When CsNbOBr4 (C2) is calculated with r2SCAN+rVV10, the cell volume V (14 atoms) is 412.3 Å³.
When MgTiTe (I4/mmm) is calculated with r2SCAN+rVV10, the cell volume V (Z = 4) is 274.2 Å³.
When 6H hexagonal perovskite Ba3SrTa2O9 is calculated with HSE06 hybrid DFT, the cell volume V is 496.9 Å³ and the number of atoms in the cell is 30.
We ran r2SCAN+rVV10 on La6Ge2SiSe3 (C2/m) and found that its cell volume V (24 atoms) is 713.0 Å³.
When A15 triniobium aluminide is calculated with LAK, the cell volume V is 144.8 Å³ and the number of atoms in the cell is 8.
We ran r2SCAN+rVV10 on BaSrHf2O6 (Imm2) and found that its cell volume V is 280.4 Å³ and its number of formula units Z is 2.
We ran vdW-DF on TaRhPtZn (I-4m2) and found that its cell volume V (Z = 2) is 126.0 Å³ and its volume per atom is 15.75 Å³.
When ordered AlP0.5As0.5 (Cm) is calculated with MACE-MPA-0 (machine-learned potential), the cell volume V (16 atoms) is 351.0 Å³.
We ran r2SCAN+rVV10 on MgCr2O2Cl4 (P2_1/c) and found that its cell volume V is 987.1 Å³, its number of formula units Z is 6 and its volume per atom is 18.28 Å³.
When UCo4Sn (F-43m) is calculated with DFT (PBEsol), the cell volume V (24 atoms) is 321.8 Å³ and the volume per atom is 13.41 Å³.
When anatase-type ZrO2 (I41/amd) is calculated with rigid-ion Morse (force field), the cell volume V (12 atoms) is 171.0 Å³.
We ran DFT (PBEsol) on MoPt2Ni3Si6 (P4mm) and found that its cell volume V (Z = 1) is 154.9 Å³ and its volume per atom is 12.91 Å³.
When Mg4FeIn (Cmcm) is calculated with DFT (PBE), the cell volume V (24 atoms) is 498.5 Å³.
When Sb (elemental antimony) (Fm-3m) is calculated with r2SCAN+rVV10, the cell volume V is 107.3 Å³, the number of atoms in the cell is 4 and the volume per atom is 26.83 Å³.
When FeMo5Co (Amm2) is calculated with EAM (force field), the cell volume V is 409.1 Å³ and the number of formula units Z is 4.
We ran PET-OMat-S (machine-learned potential) on In3N2P (P3m1) and found that its cell volume V is 115.2 Å³ and its number of atoms in the cell is 6.